Computed values

Calculations on MnS2 (manganese sulfide) (No. 205) with LDA yield a unit cell volume (12 atoms) of 158.0 Å³.

With PBE, we obtain for AlIn2N3 (P-3m1) a unit-cell volume of 68.94 Å³ and a number of formula units Z of 1.

With PET-OMat-S (machine-learned potential), we obtain for IrCu5 (C2/m) a volume of the conventional unit cell (Z = 2) of 148.8 Å³.

With r2SCAN, we obtain for the Li-Ir-Pt-Ga compound Li11Ir7Pt4Ga22 (No. 139) a cell volume of 1221 Å³ and a number of formula units Z of 2.

With PBEsol, we obtain for Sb2O3 (No. 186) a unit cell volume of 270.3 Å³ and a number of atoms in the cell of 20.

Calculations on LuCr4Si2 (lutetium chromium silicide) (No. 58) with PBE yield a unit cell volume of 197.7 Å³ and a number of atoms in the cell of 14.

Calculations on rock-salt SnP (Fm-3m) with PBE yield a conventional cell volume (8 atoms) of 174.3 Å³ and a volume per atom of 21.79 Å³.

With HSE06, we obtain for the Dy-Ag-Cu compound DyAgCu4 (No. 216) a unit cell volume (24 atoms) of 378.2 Å³.

With r2SCAN, we obtain for K2CdZnP2 (potassium cadmium zinc phosphide) (No. 187) a unit cell volume of 157.0 Å³, a number of atoms in the cell of 6 and a volume per atom of 26.16 Å³.

With r2SCAN, we obtain for Tl3In5Se8 (thallium indium selenide) (No. 89) a unit-cell volume of 459.5 Å³ and a number of formula units Z of 1.

Calculations on CaCdS2O8 (Amm2) with SevenNet-0 (machine-learned potential) yield a unit cell volume of 311.7 Å³ and a number of formula units Z of 2.

Calculations on CrThN3 (P4mm) with r2SCAN yield a volume of the unit cell (5 atoms) of 62.00 Å³ and a volume per atom of 12.40 Å³.

With r2SCAN, we obtain for the Cr-Co-Pd compound CrCo2Pd9 (No. 123) a unit-cell volume of 173.0 Å³ and a number of formula units Z of 1.

Calculations on Rh3PdIn4 (I4/mmm) with r2SCAN+rVV10 yield a volume of the unit cell of 263.7 Å³, a number of formula units Z of 2 and a volume per atom of 16.48 Å³.

With r2SCAN, we obtain for Ba2CoSeO6 (Fm-3m) a unit-cell volume (Z = 4) of 505.9 Å³ and a volume per atom of 12.65 Å³.

Calculations on the Mo-Os compound MoOs3 (No. 59) with PBEsol yield a volume of the conventional unit cell of 113.7 Å³ and a number of formula units Z of 2.